{"formula": "GaAlO3", "sg": "No. 161", "xc": "r2SCAN meta-GGA", "cell volume V (hexagonal axes, 30 atoms) [Å³]": 272.0}
{"formula": "Ru2CoPtNi2Al6", "sg": "No. 107", "xc": "SOGGA11", "unit cell volume (Z = 2) [Å³]": 315.9}